Compound; Space group; System; Functional; Result
BaPdZrTe3; P21/m; -; r2SCAN+rVV10; atomic volume 29.3 Å³ per atom
Cd3ZnSe3Te; Cm; +1.5% uniaxial strain along [100]; GGA-PBEsol; atomic volume 28.1 Å³ per atom
InGaAl2P4; Amm2; under biaxial strain of +1% in the (001) plane; PET-OMAD-S (machine-learned potential); atomic volume 21.7 Å³ per atom
Sc2TeO6; P321; -; r2SCAN shifted to the HSE06 gap; "real part of the refractive index at 589 nm with the electric field perpendicular to c 1.98; refractive index at 589 nm for light polarized along c 1.95"